DFT results

Q: What does r2SCAN+SOC give for PbTiO3 [R-3, No. 148]?
A: The energy separation of the spin-split valence bands is 0.00 meV, the spin-splitting parameter α of the valence band is 0.00 eV Å, the spin-orbit-induced spin splitting in the conduction band is 0.00 meV and the coefficient α of the linear-in-k spin splitting in the conduction band is 0.00 eV Å.

Q: What does r2SCAN+SOC give for C12H16ClN [P21, No. 4]?
A: The energy separation of the spin-split valence bands is 0.00 meV and the spin-orbit-induced spin splitting in the conduction band is 0.00 meV.

Q: What does r2SCAN+SOC give for Na2AgScF6 [R3, No. 146]?
A: The energy separation of the spin-split valence bands is 23 meV, the spin-splitting parameter α of the valence band is 0.12 eV Å and the spin-orbit-induced spin splitting in the conduction band is 0.00 meV.

Task: estimate the r2SCAN+SOC result for InGaZrBr6 [P-31c, No. 163].
Answer: energy separation of the spin-split valence bands 0.00 meV, spin-splitting parameter α of the valence band 0.00 eV Å, spin-orbit-induced spin splitting in the conduction band 0.00 meV and coefficient α of the linear-in-k spin splitting in the conduction band 0.00 eV Å